We ran r2SCAN+rVV10 on Cs1 Mg1 Pu1 S3 (Cmcm, no. 63) and found that its theoretical direct band gap is 1.09 eV and its theoretical SOC-corrected band gap is 0.77 eV.